GeScTb in I4/mmm, tetragonal by DFT-PBEsol -> total spin moment 6.35 μB/formula unit